{"formula": "hexagonal Mg14BiSb", "sg": "P-6m2", "xc": "DFT-r2SCAN", "450 nm reflectance [%]": 83, "550 nm reflectance [%]": 84, "633 nm reflectance [%]": 81, "650 nm reflectance [%]": 80}